Compound  Space group  Method  Result
Cs₂CuI₂Br₄  I4/mmm  r²SCAN+rVV10  field gradient Vzz (Cs) 2.67 ×10²¹ V/m²; field gradient's asymmetry (Cs) 0.00; quadrupole coupling size (Cs) 0.221 MHz; highest NQR line (Cs) 0.047 MHz; field gradient Vzz (Cu) -0.52 ×10²¹ V/m²; field gradient's asymmetry (Cu) 0.00
rubidium palladium gold oxide (Rb₅PdAuO₂)  P4/mmm  r²SCAN+rVV10  field gradient Vzz (O) 6.40 ×10²¹ V/m²; field gradient's asymmetry (O) 0.00; quadrupole coupling size (O) 3.96 MHz; highest NQR line (O) 1.19 MHz
Ti6O  P-31m  r2SCAN  field gradient Vzz (Ti) -2.06 ×10²¹ V/m²; field gradient's asymmetry (Ti) 0.57; quadrupole coupling size (Ti) 12.3 MHz; highest NQR line (Ti) 2.55 MHz; field gradient Vzz (O) -0.31 ×10²¹ V/m²; field gradient's asymmetry (O) 0.00
Zr2Rh2Cu2InAl  P-4m2  r2SCAN  field gradient Vzz (In) 0.22 ×10²¹ V/m²; field gradient's asymmetry (In) 0.00; quadrupole coupling size (In) 4.20 MHz; highest NQR line (In) 0.699 MHz; field gradient Vzz (Al) 0.17 ×10²¹ V/m²; field gradient's asymmetry (Al) 0.00